Crystal & Space group & System & Functional & Remark & Midgap formation energy [eV] \\
\hline
K$_{4}$B$_{10}$O$_{15}$(OH)$_{4}$ & C2/c & substitutional Pm impurity at the K site, 8f position, fractional coordinates 0.22, 0.39, 0.35, synthesis conditions most favouring the defect & r2SCAN with HSE06 band edges & - & 3.75 \\
Sr$_{6}$Al$_{7}$O$_{16}$F & I$\bar{4}$2d & substitutional N impurity at the O site, crystallographic site 16e at (0.04, 0.2, 0.73), synthesis conditions most favoring the defect & r2SCAN with HSE06 band edges & - & 2.21 \\
Ag3NbS4 & P-43m & W on Nb's site, in the growth that favours it most & r2SCAN+rVV10 with HSE06 band edges & - & 1.66 \\
Sr$_{2}$CaBN$_{3}$ & P4/mmm & N-on-B antisite, growth conditions giving the lowest defect formation energy & r2SCAN with HSE06 band edges & further charges may be stable & 1.79 \\